Computed values

| Crystal | Symmetry | Case | Functional | Result | experiment |
|---|---|---|---|---|---|
| TlPo | No. 225 | - | DFT-PBEsol | formation energy from the elements -0.1 eV/atom | - |
| KAg2Sb | No. 63 | - | DFT-PBEsol | net spin moment 0.0 μB/atom | - |
| Pb2HfZrO6 | No. 99 | -1.6% biaxial strain in the (110) plane | DFT-PBEsol | computed energy gap 2.1 eV | - |
| Cs3VSe4 | No. 62 | - | DFT-HSE06 | computed energy gap 2.4 eV | - |
| RbSnS4 | No. 14 | - | DFT-HSE06 | computed energy gap 2.4 eV | RbSnS4 (β, orthorhombic): band gap 2.14 eV |
| GdB3O6 | C2/c | - | DFT-r2SCAN | mass density 4.84 g/cm3; energy relative to competing phases 2 meV/atom; cohesive energy of the solid 6.91 eV/atom | - |
| PdPt3GeSi3 | No. 6 | - | PET-MAD-S 1.6 (machine-learned potential) | polycrystalline transverse sound velocity 2.224 km/s; θD from the mean sound velocity 298.9 K | - |
| (10-10)-oriented hexagonal antiperovskite Ba3BiN surface | - | - | r2SCAN+rVV10 | E_surf 0.6 J/m2 | - |